DFT results

* ordered Cd0.125Zn0.875Se (space group F-43m): r2SCAN unit-cell volume 1502 Å³, number of atoms in the cell 64
* Pd3Te2 (space group Ibam): PBEsol volume of the unit cell (Z = 4) 385.0 Å³
* Na2PbPBr (space group Cmmm): PBE unit cell volume (10 atoms) 296.2 Å³, volume per atom 29.62 Å³
* ordered Sn0.5Ge0.5 (space group Pm): PBEsol unit cell volume (12 atoms) 342.5 Å³, volume per atom 28.54 Å³
* Ba2ZrTiO6 (space group Fm-3m): r2SCAN+rVV10 volume of the unit cell 546.2 Å³, number of formula units Z 4
* VReCl6 (space group Fm-3m): r2SCAN+rVV10 conventional cell volume (32 atoms) 880.3 Å³
* Sb3AlAs4 (space group P3m1): r2SCAN (remark: doubtful: it relaxed to a cell whose proportions differ from the given one's by over 8%) cell volume V 271.4 Å³, number of atoms in the cell 8
* half-Heusler LiInGe: MACE-MPA-0 (machine-learned potential) conventional cell volume (Z = 4) 258.3 Å³, volume per atom 21.53 Å³
* BaCaBeSb2 (space group Cmc2_1): r2SCANh+SOC cell volume V (20 atoms) 601.2 Å³
* Hf2TiNbGe2 (space group P-4m2): PET-OMat-S (machine-learned potential) unit cell volume 108.8 Å³, number of formula units Z 1
* CsGeB3O7 (space group Pna2_1): revPBE conventional cell volume 750.7 Å³, number of atoms in the cell 48
* BaPbCl4 (space group P4/mmm): r2SCAN volume of the unit cell 183.9 Å³, number of atoms in the cell 6